We ran optB88-vdW on MgCdSn₂P₄ (I4̄) and found that its formation energy referenced to the I4̄2d phases of CdSnP₂ and MgSnP₂ is -0.700 meV/atom.